Computed values

CrFe4Rh (space group F-43m) (ε_biax = +2.25% in the (001) plane) was studied in PBEsol+DMFT, where its theoretical bandgap energy equals 0.00 eV.